Computed values

CaYSbTe (P4/mmm); DFT (r2SCAN); net moment per formula unit: 0.00 μB
Li₂MnSiO₄ (No. 1); r2SCAN+U; total spin moment per formula unit: 0.00 μB
In3N (P3m1); DFT (r2SCAN); magnetic moment: 0.00 μB/formula unit
CuTe (R-3m); r2SCAN+D4; magnetic moment per formula unit: 0.00 μB
Sc2HfO4I2 (P-3m1); r2SCAN+D4; net magnetic moment: 0.00 μB per formula unit
Ta3NbO6 (P-1); hybrid DFT (HSE06); total magnetic moment per formula unit: 0.00 μB
CrRuAl3 (Pm-3m); DFT (r2SCAN); magnetic moment: 3.17 μB per formula unit
intermetallic Mg₆Ni₃Ru (No. 155); DFT (r2SCAN); total spin moment per formula unit: 2.5 μB
TlH2PO3 (P1); r2SCAN+rVV10; magnetic moment per formula unit: 0.00 μB
C₆Cl₆ (No. 2); r2SCAN+rVV10; total magnetic moment: 0.00 μB/formula unit
Laves phase U₂Fe₃Ge; DFT (r2SCAN); magnetic moment: 1.99 μB per formula unit
intermetallic ScZrAl₄ (No. 186); DFT (r2SCAN); total magnetic moment per formula unit: 0.00 Bohr magnetons
Mg14W14N28H (P-6); DFT (r2SCAN); total magnetic moment per formula unit: 0.00 Bohr magnetons
intermetallic Nb₂Be₂Al (No. 127); DFT (r2SCAN); magnetic moment per formula unit: 0.00 μB
VMn₇Co₄Zn₂Ga₂ (No. 111); DFT (r2SCAN); magnetic moment: 4.10 μB per formula unit
Y2Mn4GaGe3 (Amm2); DFT (r2SCAN); total magnetic moment: 0.00 μB per formula unit